Ni$_7$Co$_2$Fe$_2$Ti (space group P$\bar{4}$m2); DFT (PBEsol); unit cell volume: 130.4 Å³; number of formula units Z: 1
MgZnSi2O6 (space group R3); DFT (PBE); unit cell volume (hexagonal axes, 30 atoms): 278.0 Å³
Al$_3$Ga$_4$Sb$_7$ (space group R3m); r2SCAN meta-GGA; unit cell volume (hexagonal axes): 1223 Å³; number of formula units Z: 3
RhOsBa$_2$O$_6$ (space group R$\bar{3}$); MACE-MPA-0 (machine-learned potential); unit cell volume (hexagonal axes): 418.0 Å³; number of formula units Z: 3; volume per atom: 13.93 Å³
TiNbW2S4Se4 (space group P-6m2); PBE+D3(BJ); unit cell volume (12 atoms): 229.4 Å³
ThTi$_2$O$_6$ (thorium titanate) (space group P$\bar{3}$1m); HSE06 hybrid DFT; unit cell volume (Z = 1): 112.0 Å³
cubic spinel calcium ferrite; r²SCAN+U; unit cell volume (56 atoms): 683.2 Å³
AlYN$_2$ (space group P3m1); MACE-MPA-0 (machine-learned potential); unit cell volume (Z = 1): 57.77 Å³
ZnSiO$_3$ (zinc metasilicate) (space group Amm2); HSE06 hybrid DFT; unit cell volume: 131.2 Å³; number of atoms in the cell: 10
HgMgNa$_2$ (space group P6$_3$/mmc); vdW-DF-cx; unit cell volume (8 atoms): 201.5 Å³
Ag$_3$ZnCu$_2$Gd$_6$ (space group I4mm); DFT (PBEsol); unit cell volume (24 atoms): 534.4 Å³; volume per atom: 22.27 Å³
FeMn$_5$Ti$_2$B$_2$ (space group P4/mbm); r2SCAN meta-GGA; unit cell volume: 235.2 Å³; number of formula units Z: 2; volume per atom: 11.76 Å³
CuZnSeS (space group R3m); r2SCAN meta-GGA; unit cell volume (hexagonal axes, 12 atoms): 237.7 Å³
BiPt$_5$Y (space group R$\bar{3}$m); r2SCAN meta-GGA; unit cell volume (hexagonal axes, 42 atoms): 788.8 Å³
ZnMgS$_2$ (space group P$\bar{4}$m2); PBE+D3; unit cell volume (4 atoms): 84.59 Å³
LiZnSb (lithium zinc antimonide) (space group P6$_3$mc); HSE06+D3; unit cell volume (6 atoms): 114.2 Å³; volume per atom: 19.04 Å³
cubic lanthanum aluminate; r2SCAN meta-GGA; unit cell volume (Z = 1): 54.30 Å³; volume per atom: 10.86 Å³
CeAc2PaN4 (space group P2/m); r2SCAN meta-GGA; unit cell volume: 143.4 Å³; number of atoms in the cell: 8
Heusler-type trimanganese silicide; HSE06 hybrid DFT; unit cell volume: 173.0 Å³; number of atoms in the cell: 16
Ce$_3$Na$_2$RbS$_6$ (space group C2/m); DFT (PBEsol); unit cell volume (Z = 2): 616.1 Å³
Mg3VIr4 (space group R-3m); r2SCAN meta-GGA; unit cell volume (hexagonal axes): 344.3 Å³; number of formula units Z: 3
InMnNi$_2$ (space group Fm$\bar{3}$m); r2SCAN meta-GGA; unit cell volume (Z = 4): 220.0 Å³; volume per atom: 13.75 Å³
Bi$_2$Mg$_2$Ca (space group P$\bar{3}$m1); DFT (PBEsol); unit cell volume: 147.3 Å³; number of formula units Z: 1
NbNiOs2 (space group P4/mmm); r2SCAN meta-GGA; unit cell volume (Z = 1): 55.96 Å³
AlB$_2$ (aluminum diboride) (space group P6/mmm); r2SCAN meta-GGA; unit cell volume: 25.35 Å³; number of formula units Z: 1
ThZr3Ni2 (space group Fmm2); r2SCAN meta-GGA; unit cell volume: 467.5 Å³; number of atoms in the cell: 24
Tl2HgPaI6 (space group R3); r²SCAN+rVV10; unit cell volume (hexagonal axes, 30 atoms): 1419 Å³; volume per atom: 47.29 Å³
Rb3NiO2 (space group P42/mnm); r2SCAN meta-GGA; unit cell volume (12 atoms): 288.6 Å³; volume per atom: 24.05 Å³
Ag$_3$Te$_2$ (space group P$\bar{3}$m1); HSE06 hybrid DFT; unit cell volume: 124.1 Å³; number of formula units Z: 1
AgInS2O8 (space group C2/m); MACE-MPA-0 (machine-learned potential); unit cell volume (24 atoms): 351.9 Å³
Rh$_{13}$Ba$_7$ (space group P$\bar{3}$m1); r2SCAN meta-GGA; unit cell volume (20 atoms): 426.4 Å³
LaCa$_5$N$_4$ (space group C2/m); r²SCAN+SOC; unit cell volume (Z = 2): 410.4 Å³